Formula, Symmetry, Method, Result
La2PdSn6, "Amm2, orthorhombic", r2SCAN meta-GGA, energy above hull (E_hull) 27 meV per atom; atomization energy per atom 4.14 eV per atom; electronic DOS g(E_F) 0.28 per eV per atom; γ_bare 5.94 mJ/(mol K²); density ρ 7.35 g/cm³; formation energy E_f calculated with spin–orbit coupling (SOC) -0.641 eV per atom
Ni6PdPt2, P42/mnm, r2SCAN meta-GGA, energy above hull (E_hull) 20 meV per atom; atomization energy per atom 4.88 eV per atom; electronic DOS g(E_F) 0.93 per eV per atom; γ_bare 19.80 mJ/(mol K²); density ρ 12.77 g/cm³; formation energy E_f calculated with spin–orbit coupling (SOC) -0.058 eV per atom
Zr2Ta3Ru, "P63/mmc, hexagonal", r2SCAN meta-GGA, energy above hull (E_hull) 0.0 meV per atom; atomization energy per atom 7.19 eV per atom; electronic DOS g(E_F) 0.49 per eV per atom; γ_bare 6.96 mJ/(mol K²); density ρ 11.87 g/cm³; formation energy E_f calculated with spin–orbit coupling (SOC) -0.275 eV per atom
CsCr2SnO8, "C2/m, monoclinic", r²SCAN+U, energy above hull (E_hull) 79 meV per atom; electronic DOS g(E_F) 0.24 per eV per atom; γ_bare 6.8 mJ/(mol K²); density ρ 3.83 g/cm³; formation energy E_f calculated with spin–orbit coupling (SOC) -1.842 eV per atom
FePd6Te, "P4/mmm, tetragonal", r2SCAN meta-GGA, energy above hull (E_hull) 58 meV per atom; atomization energy per atom 4.11 eV per atom; electronic DOS g(E_F) 0.82 per eV per atom; γ_bare 15.44 mJ/(mol K²); density ρ 10.97 g/cm³; formation energy E_f calculated with spin–orbit coupling (SOC) -0.158 eV per atom
LaRhAu, "Pmma, orthorhombic", r2SCAN meta-GGA, energy above hull (E_hull) 87 meV per atom; atomization energy per atom 4.99 eV per atom; electronic DOS g(E_F) 0.58 per eV per atom; γ_bare 4.14 mJ/(mol K²); density ρ 10.31 g/cm³; formation energy E_f calculated with spin–orbit coupling (SOC) -0.726 eV per atom
Mg4Pt15Sn, "P4/mmm, tetragonal", r2SCAN meta-GGA, energy above hull (E_hull) 2 meV per atom; atomization energy per atom 5.35 eV per atom; electronic DOS g(E_F) 0.82 per eV per atom; γ_bare 38.8 mJ/(mol K²); density ρ 16.96 g/cm³; formation energy E_f calculated with spin–orbit coupling (SOC) -0.547 eV per atom
HfCo2Ga5, I4/mmm, r2SCAN meta-GGA, energy above hull (E_hull) 38 meV per atom; atomization energy per atom 4.05 eV per atom; electronic DOS g(E_F) 0.35 per eV per atom; γ_bare 6.56 mJ/(mol K²); density ρ 9.42 g/cm³; formation energy E_f calculated with spin–orbit coupling (SOC) -0.297 eV per atom